First-principles data

manganese iron oxide (MnFeO₂) in No. 12, start: r²SCAN by spin-polarised G₀W₀@r²SCAN (with PBEsol+U's spin-orbit coupling added) -> splitting between majority- and minority-spin CBMs in r²SCAN-based G0W0 with spin-orbit interaction 0.00 eV, onset of unoccupied d states measured from the conduction band bottom (G0W0+SOC, r2SCAN starting point) 0.77 eV
jacobsite (Mn ferrite), start: r²SCAN by spin-polarised G₀W₀@r²SCAN (with PBEsol+U's spin-orbit coupling added) -> splitting between majority- and minority-spin CBMs in r²SCAN-based G0W0 with spin-orbit interaction 2.12 eV, onset of unoccupied d states measured from the conduction band bottom (G0W0+SOC, r2SCAN starting point) 0.00 eV